DFT results

crystal	symmetry	case	theory	remark	harmonic mean of the directional hole effective masses [m_0]
Ta4Co5P5	I-4	at a pressure of 4 GPa	PBEsol	-	2.392
Te2SeSO8	Cm	under uniaxial strain of +1% in the [010] direction	TASK	-	3.526
CH4N2Te	Pnma	-	LDA	doubtful	2.187
YAuOS	Cmme	under biaxial strain of +1% in the (001) plane	PBEsol	doubtful	0.316
AgAlCl3Br	P1	-	r2SCAN+D3(BJ)-ATM	doubtful	2.441
CaP2O4	I4/mmm	-	PBEsol	-	0.527
InAl3STe5	Cm	at a pressure of 4.5 GPa	rMS-RPBEl	doubtful	0.685
B3Al2As4Sb	R3m	-	AM05	doubtful: the gap is so narrow that the bands may be inverted	0.283
LiNbOsSn	F-43m	-	mBEEF	-	0.472